First-principles data

Compound  Symmetry  Functional  Magnetic moment per formula unit [μB]
orthorhombic FePtSi  Pnma  r²SCAN  0.00
cubic gold(I) sulfide  Pn-3m  r2SCANh  0.00